DFT-r2SCAN predicts that SnAg2Ca3 (space group P4/mmm) has a formation energy relative to the convex hull of 90 meV atom⁻¹, a cohesive energy E_c of 2.97 eV per atom, a DOS(E_F) of 0.51 per eV per atom, a bare Sommerfeld coefficient of 7.14 mJ/(mol K²), a crystallographic density D_x of 4.84 g/cm3 and a ΔH_f (incl. SOC) of -0.433 eV per atom.

DFT-r2SCAN predicts that Ag2NiMg3 (space group P4/mmm) has a formation energy relative to the convex hull of 34 meV atom⁻¹, a cohesive energy E_c of 2.74 eV per atom, a DOS(E_F) of 0.38 per eV per atom, a bare Sommerfeld coefficient of 5.34 mJ/(mol K²) and a crystallographic density D_x of 5.79 g/cm3.

DFT-r2SCAN gives Au5Ba8 (space group C2/m) a formation energy relative to the convex hull of 16 meV atom⁻¹, a cohesive energy E_c of 3.19 eV per atom, a DOS(E_F) of 0.80 per eV per atom, a bare Sommerfeld coefficient of 24.6 mJ/(mol K²), a crystallographic density D_x of 5.80 g/cm3 and a ΔH_f (incl. SOC) of -0.613 eV per atom.

PBEsol+DMFT gives the (0001) Fe3Si surface (space group P63/mmc) (6.1 Å thin film) an electronic specific heat coefficient C_el/T of 59.40 mJ/(mol K²).

DFT-r2SCAN gives CdPd4Ac (space group F-43m) a formation energy relative to the convex hull of 9 meV atom⁻¹, a cohesive energy E_c of 4.14 eV per atom, a DOS(E_F) of 0.47 per eV per atom, a bare Sommerfeld coefficient of 6.60 mJ/(mol K²), a crystallographic density D_x of 10.89 g/cm3 and a ΔH_f (incl. SOC) of -0.646 eV per atom.

DFT-r2SCAN gives AuLa (space group Cmcm) a formation energy relative to the convex hull of 0.0 meV atom⁻¹, a cohesive energy E_c of 4.58 eV per atom, a DOS(E_F) of 0.63 per eV per atom, a bare Sommerfeld coefficient of 2.98 mJ/(mol K²), a crystallographic density D_x of 10.06 g/cm3 and a ΔH_f (incl. SOC) of -0.929 eV per atom.

DFT-r2SCAN predicts that InZrHfC (space group P-3m1) has a formation energy relative to the convex hull of 2 meV atom⁻¹, a cohesive energy E_c of 6.34 eV per atom, a DOS(E_F) of 0.24 per eV per atom, a bare Sommerfeld coefficient of 2.32 mJ/(mol K²), a crystallographic density D_x of 9.15 g/cm3 and a ΔH_f (incl. SOC) of -0.827 eV per atom.

r²SCAN+rVV10 predicts that VSe2 (space group C2/m) has a formation energy relative to the convex hull of 16 meV atom⁻¹, a cohesive energy E_c of 4.29 eV per atom, a DOS(E_F) of 0.47 per eV per atom, a bare Sommerfeld coefficient of 3.33 mJ/(mol K²) and a crystallographic density D_x of 5.50 g/cm3.

PBEsol+DMFT predicts that Al3Ti4 (space group P6/mmm) (+3% shear deformation between [1-100] and [0001]) has an electronic specific heat coefficient C_el/T of 11.032 mJ/(mol K²).

DFT-r2SCAN gives chalcopyrite MgSiAs2 an orientation-averaged linear thermal expansion coefficient α_L(300 K) of 4.381 ppm/K, a mean Gruneisen parameter ⟨γ⟩ (300 K) of 0.550, an isobaric heat capacity at 300 K of 88.72 J/(mol K) and an entropy at 298.15 K of 113.08 J/(mol K).

DFT-r2SCAN gives Ga5MnSc2 (space group I4/mmm) a formation energy relative to the convex hull of 50 meV atom⁻¹, a cohesive energy E_c of 3.66 eV per atom, a DOS(E_F) of 0.41 per eV per atom, a bare Sommerfeld coefficient of 7.68 mJ/(mol K²) and a crystallographic density D_x of 6.08 g/cm3.

DFT-r2SCAN predicts that Pt9RhV2 (space group P4/mmm) has a formation energy relative to the convex hull of 32 meV atom⁻¹, a cohesive energy E_c of 5.85 eV per atom, a DOS(E_F) of 1.08 per eV per atom, a bare Sommerfeld coefficient of 30.6 mJ/(mol K²), a crystallographic density D_x of 18.31 g/cm3 and a ΔH_f (incl. SOC) of -0.348 eV per atom.

DFT-r2SCAN gives EuPS3 (space group P21/c) a phonon entropy at 50 K of 20.0 J/(mol K), a phonon entropy at 100 K of 54.0 J/(mol K), a phonon entropy at 200 K of 110.5 J/(mol K), a phonon entropy at 298 K of 151.0 J/(mol K), a phonon entropy at 600 K of 231.5 J/(mol K) and a phonon entropy at 1000 K of 293.5 J/(mol K).

DFT-r2SCAN predicts that CoMo3Zr2 (space group P63/mmc) has a formation energy relative to the convex hull of 76 meV atom⁻¹, a cohesive energy E_c of 5.59 eV per atom, a DOS(E_F) of 0.81 per eV per atom, a bare Sommerfeld coefficient of 11.46 mJ/(mol K²) and a crystallographic density D_x of 8.52 g/cm3.

PBEsol+DMFT gives NiIrMnMo (space group Pmmm) an electronic specific heat coefficient C_el/T of 36.296 mJ/(mol K²).

a learned potential, harmonic, at constant volume, without any electrons' part, on a structure that the potential relaxed and DFT didn't predicts that Na4SrFe3P4O16 (space group Pm) has a constant-volume heat capacity C_V at 298 K (MLIP, harmonic approximation) of 493 J/(mol K).